compound  symmetry  theory  result
Cd5HgSe3Te3  #156  r²SCAN  cell volume (Z = 1) 384.8 Å³
CdZnSn2O6  #146  GGA-PBEsol  cell volume V (hexagonal axes) 364.5 Å³; number of formula units Z 3